Simulation summary

Q: What does r2SCAN give for BeB<sub>2</sub>O<sub>4</sub> in P-1, #2?
A: The ρ<sub>calc</sub> is 3.16 g/cm³, the energy relative to competing phases is 20 meV/atom and the cohesive energy per atom is 6.62 eV atom⁻¹.

Task: estimate the r2SCAN result for Zr<sub>2</sub>AgIn in Cmmm, #65.
Answer: ρ<sub>calc</sub> 8.056 g/cm³, avg. NN distance r<sub>NN</sub> 2.975 Å, a-axis length 5.949 Å, unit-cell edge length b 8.650 Å, lattice parameter c 3.245 Å and average of the 12 shortest interatomic distances from the Ag site 3.094 Å

Task: estimate the r2SCAN result for InGa<sub>3</sub>Al<sub>2</sub>N<sub>6</sub> in P-4m2, #115.
Answer: ρ<sub>calc</sub> 5.462 g/cm³, avg. NN distance r<sub>NN</sub> 1.943 Å, a-axis length 3.208 Å, lattice parameter c 13.65 Å and average of the 4 shortest interatomic distances from the In site 2.127 Å

Q: What does r2SCAN give for AgAlSiTe<sub>4</sub> in I-4, #82?
A: The ρ<sub>calc</sub> is 5.13 g/cm³, the energy relative to competing phases is 2 meV/atom and the cohesive energy per atom is 3.18 eV atom⁻¹.

Q: What does r2SCAN give for SrCaSiS<sub>4</sub> in P2<sub>1</sub>/m, #11?
A: The ρ<sub>calc</sub> is 2.86 g/cm³.

Q: What does r2SCAN+rVV10 give for InGaBr<sub>4</sub> in P2/c, #13?
A: The ρ<sub>calc</sub> is 4.21 g/cm³.

Task: estimate the r2SCAN result for Mg<sub>3</sub>Pt<sub>6</sub>HgGa<sub>2</sub> in I4/mmm, #139.
Answer: ρ<sub>calc</sub> 14.17 g/cm³, energy relative to competing phases 40 meV/atom, cohesive energy per atom 4.49 eV atom⁻¹ and DOS at the Fermi level 0.21 per eV per atom

Task: estimate the r2SCAN result for YGa<sub>4</sub>N<sub>5</sub> in Cmc2<sub>1</sub>, #36.
Answer: ρ<sub>calc</sub> 5.98 g/cm³, energy relative to competing phases 47 meV/atom and cohesive energy per atom 4.81 eV atom⁻¹